## Ga3Al2P3S3 (Pmm2), P vacancy, site 1c at 0.5 0 0.74
r2SCAN with HSE06 band edges results
remark: further charges may be stable
ZPL energy for electron capture by the 0 charge state: 1.53 eV
lattice relaxation energy for electron capture by the 0 charge state: 0.56 eV
average phonon energy ⟨ħω⟩ for electron trapping at a defect of charge 0: 20 meV
lower limit of the Huang-Rhys parameter for electron capture at q = 0: 28.6
classical CC-diagram barrier to nonradiative electron trapping by a defect of charge 0: 0.42 eV
peak photon energy emitted if electron capture by the 0 charge state is radiative: 0.97 eV

## Bi2WO6 (Pca21), Pb on Bi's site, site 4a at 0.02 0.08 0
r2SCAN with HSE06 band edges results
ZPL energy for electron capture by the 0 charge state: 2.36 eV
lattice relaxation energy for electron capture by the 0 charge state: 0.93 eV
average phonon energy ⟨ħω⟩ for electron trapping at a defect of charge 0: 56 meV
lower limit of the Huang-Rhys parameter for electron capture at q = 0: 16.6
classical CC-diagram barrier to nonradiative electron trapping by a defect of charge 0: 0.55 eV
peak photon energy emitted if electron capture by the 0 charge state is radiative: 1.43 eV

## Ga5P3Se3 (Pmm2), Ga vacancy, site at 0 0 0, multiplicity 1, Wyckoff letter a
r2SCAN with HSE06 band edges results
remark: further charges may be stable
ZPL energy for electron capture by the +1 charge state: 1.11 eV
lattice relaxation energy for electron capture by the +1 charge state: 0.50 eV
average phonon energy ⟨ħω⟩ for electron trapping at a defect of charge +1: 17 meV
lower limit of the Huang-Rhys parameter for electron capture at q = +1: 28.9
classical CC-diagram barrier to nonradiative electron trapping by a defect of charge +1: 0.18 eV
peak photon energy emitted if electron capture by the +1 charge state is radiative: 0.61 eV

## BaAlF5 (P21/c), Y on Ba's site, site 4e at 0.28 0.23 0.02
r2SCAN with HSE06 band edges results
0–0 transition energy for hole capture starting from charge state 0: 8.59 eV
structural relaxation energy after a defect of charge 0 captures a hole: 1.77 eV
average phonon energy for hole capture in charge state 0: 50 meV
classical hole capture barrier from the configuration coordinate diagram (initial charge 0): 6.54 eV
PL peak position for radiative hole capture by the 0 charge state: 6.81 eV
FWHM at 300 K of the luminescence from hole capture by a centre of charge 0: 0.81 eV

## ZrO2 (Pca21), Au on Zr's site
hybrid DFT (HSE06) results
0–0 transition energy for hole capture starting from charge state -2: 2.89 eV
structural relaxation energy after a defect of charge -2 captures a hole: 1.22 eV
average phonon energy for hole capture in charge state -2: 62 meV
lower bound on the electron–phonon coupling strength (Huang–Rhys S) for hole capture at defect charge -2: 19.8
classical hole capture barrier from the configuration coordinate diagram (initial charge -2): 0.57 eV
PL peak position for radiative hole capture by the -2 charge state: 1.67 eV

## rubidium hypophosphite (RbH2PO2) (Pnma), F dopant on an O site
r2SCAN with HSE06 band edges results
0–0 transition energy for hole capture starting from charge state -1: 3.74 eV
structural relaxation energy after a defect of charge -1 captures a hole: 1.68 eV
average phonon energy for hole capture in charge state -1: 63 meV
classical hole capture barrier from the configuration coordinate diagram (initial charge -1): 0.63 eV
PL peak position for radiative hole capture by the -1 charge state: 2.05 eV
FWHM at 300 K of the luminescence from hole capture by a centre of charge -1: 0.84 eV

## La3CoWO6S3 (P6_3/m), La vacancy
r2SCAN with HSE06 band edges results
remark: further charges may be stable
ZPL energy for electron capture by the -2 charge state: 1.06 eV
lattice relaxation energy for electron capture by the -2 charge state: 0.38 eV
average phonon energy ⟨ħω⟩ for electron trapping at a defect of charge -2: 36 meV
lower limit of the Huang-Rhys parameter for electron capture at q = -2: 10.7
classical CC-diagram barrier to nonradiative electron trapping by a defect of charge -2: 0.30 eV
peak photon energy emitted if electron capture by the -2 charge state is radiative: 0.68 eV

## BaZn2Si2O7 (Cmcm), antisite Zn on the Ba sublattice
r2SCAN with HSE06 band edges results
ZPL energy for electron capture by the +1 charge state: 4.23 eV
lattice relaxation energy for electron capture by the +1 charge state: 1.32 eV
average phonon energy ⟨ħω⟩ for electron trapping at a defect of charge +1: 69 meV
lower limit of the Huang-Rhys parameter for electron capture at q = +1: 19.0
classical CC-diagram barrier to nonradiative electron trapping by a defect of charge +1: 1.61 eV
peak photon energy emitted if electron capture by the +1 charge state is radiative: 2.91 eV

## ZnIn2Se2S2 (P1), In vacancy, site 1a at 0.5 0.49 0.0
r2SCAN+rVV10 with HSE06 band edges results
0–0 transition energy for hole capture starting from charge state 0: 1.41 eV
structural relaxation energy after a defect of charge 0 captures a hole: 1.16 eV

## PrErH2Cl4 (P-6m2), H interstitial
r2SCAN+rVV10 with HSE06 band edges results
0–0 transition energy for hole capture starting from charge state -1: 3.08 eV
average phonon energy for hole capture in charge state -1: 87 meV
PL peak position for radiative hole capture by the -1 charge state: 2.01 eV
FWHM at 300 K of the luminescence from hole capture by a centre of charge -1: 0.74 eV

## AgGaSiSe4 (I-4), Se vacancy
r2SCAN+rVV10 with HSE06 band edges results
0–0 transition energy for hole capture starting from charge state -1: 1.49 eV
structural relaxation energy after a defect of charge -1 captures a hole: 0.25 eV
average phonon energy for hole capture in charge state -1: 25 meV
lower bound on the electron–phonon coupling strength (Huang–Rhys S) for hole capture at defect charge -1: 10.0
classical hole capture barrier from the configuration coordinate diagram (initial charge -1): 1.54 eV
PL peak position for radiative hole capture by the -1 charge state: 1.24 eV

## Ge3SiO8 (P3221), O vacancy, site 6c at 0.19 0.55 0.92
hybrid DFT (HSE06) results
remark: further charges may be stable
0–0 transition energy for hole capture starting from charge state -1: 5.61 eV
structural relaxation energy after a defect of charge -1 captures a hole: 1.34 eV
average phonon energy for hole capture in charge state -1: 65 meV
classical hole capture barrier from the configuration coordinate diagram (initial charge -1): 3.40 eV
PL peak position for radiative hole capture by the -1 charge state: 4.27 eV
FWHM at 300 K of the luminescence from hole capture by a centre of charge -1: 0.75 eV